Simulation summary

According to DFT-r2SCAN, Ni₈PtP₂ (#8) has an energy above the ground-state hull of 107 meV per atom, an atomisation energy per atom of 4.76 eV per atom, a DOS(EF) of 0.78 per eV per atom, an unenhanced Sommerfeld coefficient γ of 20.2 mJ/(mol K²), a mass density of 9.74 g/cm³ and an E_form (SOC) of -0.241 eV per atom. According to r²SCAN+rVV10, Mn₂VSe₃ (#11) has an energy above the ground-state hull of 184 meV per atom, an atomisation energy per atom of 4.12 eV per atom, a DOS(EF) of 0.26 per eV per atom, an unenhanced Sommerfeld coefficient γ of 3.72 mJ/(mol K²) and a mass density of 5.15 g/cm³. At the DFT-r2SCAN level, ZrFe5Al7 (Imm2) shows an energy above the ground-state hull of 0.0 meV per atom, an atomisation energy per atom of 4.53 eV per atom, a DOS(EF) of 0.42 per eV per atom, an unenhanced Sommerfeld coefficient γ of 12.9 mJ/(mol K²) and a mass density of 5.10 g/cm³. According to DFT-r2SCAN, CrCoIrAl (#216) has an energy above the ground-state hull of 72 meV per atom, an atomisation energy per atom of 5.18 eV per atom, a DOS(EF) of 0.33 per eV per atom, an unenhanced Sommerfeld coefficient γ of 3.12 mJ/(mol K²), a mass density of 10.81 g/cm³ and an E_form (SOC) of -0.443 eV per atom. At the DFT-r2SCAN level, HfZrRh (#123) shows an energy above the ground-state hull of 15 meV per atom, an atomisation energy per atom of 6.45 eV per atom, a DOS(EF) of 0.69 per eV per atom, an unenhanced Sommerfeld coefficient γ of 4.89 mJ/(mol K²), a mass density of 10.9 g/cm³ and an E_form (SOC) of -0.622 eV per atom. According to DFT-r2SCAN, Y2GaSi2 (Immm) has an energy above the ground-state hull of 49 meV per atom, an atomisation energy per atom of 4.83 eV per atom, a DOS(EF) of 0.45 per eV per atom, an unenhanced Sommerfeld coefficient γ of 5.35 mJ/(mol K²) and a mass density of 4.93 g/cm³. According to DFT-r2SCAN, Mg₅Rh₃ (#65) has an energy above the ground-state hull of 28 meV per atom, an atomisation energy per atom of 3.52 eV per atom, a DOS(EF) of 0.22 per eV per atom, an unenhanced Sommerfeld coefficient γ of 4.08 mJ/(mol K²) and a mass density of 5.66 g/cm³. At the DFT-r2SCAN level, CaAl₃ (#194) shows an energy above the ground-state hull of 12 meV per atom, an atomisation energy per atom of 3.47 eV per atom, a DOS(EF) of 0.42 per eV per atom, an unenhanced Sommerfeld coefficient γ of 4.00 mJ/(mol K²) and a mass density of 2.47 g/cm³. At the DFT-r2SCAN level, YbSeO₄ (#63) shows an energy above the ground-state hull of 186 meV per atom, an atomisation energy per atom of 4.42 eV per atom, a DOS(EF) of 0.50 per eV per atom, an unenhanced Sommerfeld coefficient γ of 7.14 mJ/(mol K²), a mass density of 6.30 g/cm³ and an E_form (SOC) of -1.763 eV per atom. According to DFT-r2SCAN, Sr₃PdIn₃Sn₂ (#189) has an energy above the ground-state hull of 33 meV per atom, an atomisation energy per atom of 3.24 eV per atom, a DOS(EF) of 0.39 per eV per atom, an unenhanced Sommerfeld coefficient γ of 8.19 mJ/(mol K²), a mass density of 6.25 g/cm³ and an E_form (SOC) of -0.669 eV per atom. According to DFT-r2SCAN, Ba2Ag2Al3 (C2/m) has an energy above the ground-state hull of 59 meV per atom, an atomisation energy per atom of 3.18 eV per atom, a DOS(EF) of 0.53 per eV per atom, an unenhanced Sommerfeld coefficient γ of 8.75 mJ/(mol K²) and a mass density of 4.69 g/cm³. At the DFT-r2SCAN level, Ba₃Cu (#123) shows an energy above the ground-state hull of 69 meV per atom, an atomisation energy per atom of 2.45 eV per atom, a DOS(EF) of 0.71 per eV per atom, an unenhanced Sommerfeld coefficient γ of 6.72 mJ/(mol K²) and a mass density of 4.26 g/cm³. At the DFT-r2SCAN level, HfZrCo2Zn (Imm2) shows an energy above the ground-state hull of 72 meV per atom, an atomisation energy per atom of 4.88 eV per atom, a DOS(EF) of 0.53 per eV per atom, an unenhanced Sommerfeld coefficient γ of 6.25 mJ/(mol K²), a mass density of 9.62 g/cm³ and an E_form (SOC) of -0.283 eV per atom. At the r²SCAN+U level, Cr₃O(PO₄)₃ (#11) shows an energy above the ground-state hull of 72 meV per atom, a DOS(EF) of 0.22 per eV per atom, an unenhanced Sommerfeld coefficient γ of 9.9 mJ/(mol K²) and a mass density of 3.28 g/cm³. At the DFT-r2SCAN level, Sc₂Zn₇ (#63) shows an energy above the ground-state hull of 5 meV per atom, an atomisation energy per atom of 2.37 eV per atom, a DOS(EF) of 0.32 per eV per atom, an unenhanced Sommerfeld coefficient γ of 6.75 mJ/(mol K²) and a mass density of 6.45 g/cm³. According to DFT-r2SCAN, Hf4IrPd (P4/mcc) has an energy above the ground-state hull of 71 meV per atom, an atomisation energy per atom of 6.70 eV per atom, a DOS(EF) of 0.95 per eV per atom, an unenhanced Sommerfeld coefficient γ of 13.50 mJ/(mol K²), a mass density of 14.24 g/cm³ and an E_form (SOC) of -0.601 eV per atom.